Computed values

DFT (r2SCAN) predicts that tetragonal Mg2CuAg (P4/mmm, No. 123) has a V_zz(Mg) of -0.04 ×10²¹ V/m², a V_zz(Cu) of -0.07 ×10²¹ V/m², a η of the EFG at Cu of 0.00, an absolute value of the nuclear quadrupole coupling constant of copper of 0.381 MHz, a Cu NQR frequency ν_NQR (highest line) of 0.190 MHz and a V_zz(Ag) of 0.42 ×10²¹ V/m².
optB88-vdW predicts that rhombohedral SrMgCu2 (R3m, No. 160) (remark: doubtful: it includes the strain energy of another functional's geometry) has a formation energy per atom of -0.09 eV per atom.
DFT (r2SCAN) gives tetragonal AZTS (Ag2ZnSnS4) (I-42m, No. 121) (temperature: 300) a r2SCAN BTE lattice thermal conductivity along c at room temperature of 0.77 W m-1 K-1.
DFT (r2SCAN) predicts that Sc3Rh5Si2 (P4/mbm) has a single-crystal elastic constant C11 of 267 GPa, a single-crystal elastic constant C12 of 111 GPa, a single-crystal elastic constant C13 of 118 GPa, a single-crystal elastic constant C33 of 307 GPa, a single-crystal elastic constant C44 of 80.8 GPa and a single-crystal elastic constant C66 of 102 GPa.
Boltzmann equation in PET-OMat, on a structure that the potential relaxed and DFT didn't gives huntite-type neodymium iron borate (temperature: 300) (remark: without scattering by spins) a direction-averaged lattice thermal conductivity at room temperature from the phonon BTE with a machine-learning interatomic potential of 4.13 W m-1 K-1, a MLIP-BTE lattice thermal conductivity κ_L in the best-conducting direction at room temperature of 4.81 W m-1 K-1, a lattice contribution to the thermal conductivity at room temperature, minimized over direction (Boltzmann equation, ML interatomic potential) of 3.79 W m-1 K-1, a κ_L,max/κ_L,min at room temperature (MLIP, BTE) of 1.27, a directionally averaged lattice thermal conductivity κ_L of the isotopically pure crystal at room temperature from the phonon BTE with an ML potential of 4.19 W m-1 K-1 and a 300 K lattice thermal conductivity (LTC) along a from the Peierls–Boltzmann equation using a machine-learned potential of 3.79 W m-1 K-1.
hybrid DFT (HSE06) gives monoclinic Nb3BrCl7 (Cm, No. 8) a computed band gap E_g of 0.99 eV.
r2SCAN+rVV10 with HSE06 band edges gives the Bi vacancy in tetragonal Bi2OS2 (P4/nmm, No. 129) (2c site (0.25, 0.25, 0.63), most favorable growth conditions for this defect) (remark: further charges may be stable) an E_f(q = +3, E_F = E_VBM) of 0.99 eV, an E_f(q = +2, E_F = E_VBM) of 1.13 eV, an E_f(q = +1, E_F = E_VBM) of 1.07 eV, an E_f(q = 0, E_F = E_VBM) of 1.95 eV, an E_f(q = -1, E_F = E_VBM) of 2.25 eV and an E_f(q = -3, E_F = E_VBM) of 3.44 eV.
r2SCAN+rVV10 predicts that BaGd2S4 (Pnma) has a Curie–Weiss temperature of -7.6 K.
r2SCAN+rVV10 predicts that a-Zn0.7Zr0.3O1.3 (remark: a learned potential made the glass) has a mass density of 5.50 g/cm3.
r2SCAN+rVV10 shifted to the HSE06 gap predicts that triclinic C10H6AgNO2 (P-1, No. 2) has a direct absorption edge (α = 1 μm⁻¹) of 3.23 eV, a computed energy difference ΔE (absorption onset minus band gap) of 0.22 eV, a direct absorption edge (α = 10 μm⁻¹) of 4.33 eV, a direct absorption coefficient at 589 nm of 0.00 per μm and a photovoltaic efficiency limit of a 0.5 μm film from direct optical transitions of 2.1 %.
r2SCAN+rVV10 predicts that rhombohedral Zr2BBr2 (R-3m, No. 166) has a λ at the reflectance dip of 500 nm and a reflectance R(λ_dip) of 16 %.
r2SCAN with HSE06's opening gives an a-SiO2/largely crystalline HfO2 stack with a dipole layer of 50% Mg/50% Rb oxide (remark: a learned potential made the glass) a computed VBM-to-CBM gap of the slab of 4.480 eV.